Calculated properties

Within r²SCAN, tetragonal AlGaY$_{2}$C (No. 123) is found to have a per-atom electron population of the occupied Al(3p) states of 1.8, a per-atom electron population of the occupied C(2p) states of 3.6 and a normalized first moment of the occupied C 2p projected density of states about E$_{F}$ of -3.39 eV.

YRuSn (P4/nmm) was studied in r²SCAN, where its per-atom electron population of the occupied Y(4d) states equals 2.0, its normalized first moment of the occupied Y 4d projected density of states about E$_{F}$ equals -2.21 eV, its per-atom electron population of the occupied Ru(4d) states equals 7.5, its normalized first moment of the occupied Ru 4d projected density of states about E$_{F}$ equals -2.06 eV, its per-atom electron population of the occupied Sn(5s) states equals 1.3 and its normalized first moment of the occupied Sn 5s projected density of states about E$_{F}$ equals -7.92 eV.

Y5Sb4P (I4/mmm) was studied in r2SCAN+rVV10, where its per-atom electron population of the occupied Y(4d) states equals 2.0, its per-atom electron population of the occupied Sb(5s) states equals 1.5, its normalized first moment of the occupied Sb 5s projected density of states about E$_{F}$ equals -9.08 eV, its per-atom electron population of the occupied Sb(5p) states equals 3.9, its normalized first moment of the occupied Sb 5p projected density of states about E$_{F}$ equals -2.22 eV and its per-atom electron population of the occupied P(3p) states equals 4.1.

Within r2SCAN+rVV10, triclinic C$_{7}$H$_{9}$ClN$_{4}$O$_{4}$S (No. 2) is found to have a per-atom electron population of the occupied N(2p) states of 3.5, a mean energy of the filled nitrogen 2p states measured from the valence band edge of -6.11 eV, a per-atom electron population of the occupied S(3p) states of 4.4, a mean energy of the filled sulfur 3p states measured from the valence band edge of -1.03 eV, a per-atom electron population of the occupied Cl(3p) states of 1.4 and a mean energy of the filled chlorine 3p states measured from the valence band edge of -8.21 eV.

Within r²SCAN, rhombohedral LuLaO$_{2}$ (No. 166) is found to have a per-atom electron population of the occupied La(5d) states of 2.0, a normalized first moment of the occupied La 5d projected density of states about E$_{F}$ of -2.35 eV, a per-atom electron population of the occupied La(4f) states of 0.2, a normalized first moment of the occupied La 4f projected density of states about E$_{F}$ of -2.43 eV, a per-atom electron population of the occupied Lu(5d) states of 1.3 and a normalized first moment of the occupied Lu 5d projected density of states about E$_{F}$ of -6.10 eV.

Within r²SCAN, orthorhombic PtRu$_{5}$Zr$_{6}$ (No. 71) is found to have a per-atom electron population of the occupied Zr(4d) states of 2.9, a normalized first moment of the occupied Zr 4d projected density of states about E$_{F}$ of -3.13 eV, a per-atom electron population of the occupied Ru(4d) states of 7.4, a normalized first moment of the occupied Ru 4d projected density of states about E$_{F}$ of -2.92 eV, a per-atom electron population of the occupied Pt(5d) states of 8.9 and a normalized first moment of the occupied Pt 5d projected density of states about E$_{F}$ of -4.53 eV.

Within r²SCAN, tetragonal Zn$_{4}$Pd$_{8}$Sr (No. 139) is found to have a per-atom electron population of the occupied Pd(4d) states of 9.5, a normalized first moment of the occupied Pd 4d projected density of states about E$_{F}$ of -2.61 eV, a per-atom electron population of the occupied Zn(3d) states of 10 and a normalized first moment of the occupied Zn 3d projected density of states about E$_{F}$ of -7.24 eV.

trigonal Al$_{2}$Rb$_{2}$As$_{2}$O$_{7}$ (No. 164) was studied in r²SCAN, where its per-atom electron population of the occupied As(4p) states equals 1.7, its mean energy of the filled arsenic 4p states measured from the valence band edge equals -3.35 eV, its per-atom electron population of the occupied O(2p) states equals 5.1 and its mean energy of the filled oxygen 2p states measured from the valence band edge equals -2.49 eV.

tetragonal Zn$_{4}$PdIr$_{2}$ (No. 139) was studied in r²SCAN, where its per-atom electron population of the occupied Ir(5d) states equals 8.6, its normalized first moment of the occupied Ir 5d projected density of states about E$_{F}$ equals -2.48 eV, its per-atom electron population of the occupied Pd(4d) states equals 9.6, its normalized first moment of the occupied Pd 4d projected density of states about E$_{F}$ equals -3.39 eV, its per-atom electron population of the occupied Zn(3d) states equals 10 and its normalized first moment of the occupied Zn 3d projected density of states about E$_{F}$ equals -7.16 eV.

Within r2SCAN+rVV10, cubic ordered AlSb$_{0.75}$As$_{0.25}$ (No. 215) is found to have a per-atom electron population of the occupied Al(3p) states of 1.9, a per-atom electron population of the occupied Sb(5s) states of 1.4, a mean energy of the filled antimony 5s states measured from the valence band edge of -9.39 eV, a per-atom electron population of the occupied Sb(5p) states of 3.7, a mean energy of the filled antimony 5p states measured from the valence band edge of -2.48 eV and a per-atom electron population of the occupied As(4s) states of 1.5.

Within r²SCAN, cubic HgLu$_{3}$N (No. 221) is found to have a per-atom electron population of the occupied Lu(5d) states of 2.1, a normalized first moment of the occupied Lu 5d projected density of states about E$_{F}$ of -2.26 eV, a per-atom electron population of the occupied Lu(4f) states of 14, a normalized first moment of the occupied Lu 4f projected density of states about E$_{F}$ of -4.95 eV, a per-atom electron population of the occupied Hg(5d) states of 9.8 and a normalized first moment of the occupied Hg 5d projected density of states about E$_{F}$ of -7.21 eV.

Within r²SCAN, monoclinic V$_{2}$Bi$_{4}$O$_{11}$ (No. 8) is found to have a per-atom electron population of the occupied O(2p) states of 4.9 and a mean energy of the filled oxygen 2p states measured from the valence band edge of -2.56 eV.

monoclinic CrCsP$_{2}$O$_{2}$Se$_{4}$S (No. 5) was studied in r2SCAN+rVV10, where its per-atom electron population of the occupied Cs(5p) states equals 6.0, its mean energy of the filled cesium 5p states measured from the valence band edge equals -9.29 eV, its per-atom electron population of the occupied Cr(3d) states equals 4.5, its mean energy of the filled chromium 3d states measured from the valence band edge equals -1.67 eV, its per-atom electron population of the occupied P(3p) states equals 1.9 and its mean energy of the filled phosphorus 3p states measured from the valence band edge equals -5.92 eV.

CsNiNpSe3 (P21/m) was studied in r2SCAN+rVV10, where its per-atom electron population of the occupied Cs(5p) states equals 6.0, its normalized first moment of the occupied Cs 5p projected density of states about E$_{F}$ equals -8.86 eV, its per-atom electron population of the occupied Ni(3d) states equals 8.7, its normalized first moment of the occupied Ni 3d projected density of states about E$_{F}$ equals -2.16 eV, its per-atom electron population of the occupied Np(6d) states equals 2.2 and its per-atom electron population of the occupied Np(5f) states equals 4.1.

tetragonal AgCuCaGe$_{2}$ (No. 119) was studied in r²SCAN, where its per-atom electron population of the occupied Cu(3d) states equals 9.8, its normalized first moment of the occupied Cu 3d projected density of states about E$_{F}$ equals -3.00 eV, its per-atom electron population of the occupied Ag(4d) states equals 9.8, its normalized first moment of the occupied Ag 4d projected density of states about E$_{F}$ equals -5.47 eV, its per-atom electron population of the occupied Ge(4s) states equals 1.5 and its normalized first moment of the occupied Ge 4s projected density of states about E$_{F}$ equals -8.82 eV.

Within r2SCAN+rVV10, triclinic UTe2Br6 (No. 2) is found to have a per-atom electron population of the occupied U(6d) states of 2.5, a per-atom electron population of the occupied U(5f) states of 2.8, a mean energy of the filled uranium 5f states measured from the valence band edge of -0.85 eV, a per-atom electron population of the occupied Te(5s) states of 1.9, a mean energy of the filled tellurium 5s states measured from the valence band edge of -10.73 eV and a per-atom electron population of the occupied Te(5p) states of 3.7.